[r2SCAN] Pt3Se2 in R32: bulk modulus = 132 GPa
[r2SCAN] Sc2Pd4GaAl in P4/mmm: mean Bader charge (Sc) = 1.64 e, mean Bader charge (Pd) = -1.19 e, mean Bader charge (Ga) = 0.17 e, mean Bader charge (Al) = 1.30 e
[HSE06] tungstenite (tungsten disulfide) in P6_3/mmc, sulfur-site carbon complexed with sulfur-site oxygen (CS–OS) (remark: C_S–O_S(-1) has its parts in two layers): binding energy (positive if they attract) (Fermi level at mid-gap) = -0.03 eV
[r2SCAN] Al3As4Ga2InSb2 in Cm: lowest optical phonon at the zone centre (negative if imaginary) = 45.43 cm⁻¹
[r²SCAN shifted to the HSE06 gap] CdIrO6Sr2 in C2/m: theoretical onset above band gap = 0.14 eV, onset of direct absorption at 10 per μm = 2.40 eV, direct absorption at 589 nm = 0.00 per μm, efficiency of an ideal solar cell 0.5 μm thick by direct absorption = 18.3 %
[r²SCAN0] cubic cadmium fluoride: theoretical band gap = 6.49 eV [measured: band gap = 8.0 eV (approximate)]
[r²SCAN+U] CuGaLaO5Sr in Cc: field gradient Vzz (Sr) = -2.65 ×10²¹ V/m², field gradient's asymmetry (Sr) = 0.98, quadrupole coupling size (Sr) = 19.5 MHz, highest NQR line (Sr) = 2.99 MHz, field gradient Vzz (La) = -11.4 ×10²¹ V/m², field gradient's asymmetry (La) = 0.38
[r2SCAN] Y3Co4B4N3 in I4/mmm, (103) surface, ending in half a plane of Y over Y and Co: tensile surface stress averaged over directions = 2.0 N/m
[optB88-vdW] F3O3Rb3W in R3: elastic constant C33 = 43.23 GPa, elastic constant C44 = 13.09 GPa, Poisson's ratio (Hill average) = 0.373, longitudinal speed of sound in a polycrystal = 3.310 km/s, transverse speed of sound in a polycrystal = 1.489 km/s, elastic Debye temperature = 187.4 K
[r2SCAN] C4NbW3 in P-6m2: volume = 10.7 Å³ per atom
[r2SCAN] As2Ga5P2Sb in R3m, at 1.5 GPa (remark: without LO-TO splitting): highest zone-center phonon frequency = 379 cm⁻¹
[r2SCAN] Ga7Ni16Zr6 in Fm-3m: interband ε2 (3 eV) = 13, interband ε2 (5 eV) = 7.0